Computed values

1. zinc indium tin antimonide (ZnIn₂SnSb₄) (I4̄2m): HSE06+D3 mean atomic volume 32 Å³ per atom
2. Nb5Fe3 (P4/mmm): DFT-r2SCAN mean atomic volume 16 Å³ per atom
3. ordered ScZn₀.₇₅Cd₀.₂₅Sn (Imm2): DFT-r2SCAN mean atomic volume 20 Å³ per atom
4. lanthanum scandium indium selenide (LaSc₇In₈Se₁₆) (C2/m): DFT-r2SCAN mean atomic volume 26 Å³ per atom